Calculated properties

Task: estimate the vdW-DF2 result for La2Ca3BaN4 (Pm).
Answer: conventional cell volume (10 atoms) 246.6 Å³ and volume per atom 24.66 Å³

Task: estimate the PET-OMat-S (machine-learned potential) result for CuIrW2 (Pmm2).
Answer: unit cell volume (Z = 1) 58.76 Å³

Task: estimate the GGA-PBEsol result for BaGeAs2O8 (C2/m).
Answer: cell volume V (24 atoms) 337.3 Å³

Task: estimate the GGA-PBEsol result for Co (Cmcm).
Answer: unit cell volume 43.98 Å³ and number of atoms in the cell 4

Q: What does PET-OMat-S+D3(BJ) (machine-learned potential) give for Hg2TeS (P-4m2)?
A: The conventional cell volume is 121.6 Å³ and the number of atoms in the cell is 4.

Task: estimate the PET-OMat-S (machine-learned potential) result for HgInLaS3 (Cmcm).
Answer: cell volume V (Z = 4) 723.8 Å³

Q: What does r²SCAN give for AlCoLa (C2/m)?
A: The unit-cell volume (12 atoms) is 242.0 Å³.

Q: What does r2SCAN+rVV10 give for SnEu2Br6 (R-3m)?
A: The conventional cell volume (hexagonal axes, Z = 3) is 939.3 Å³.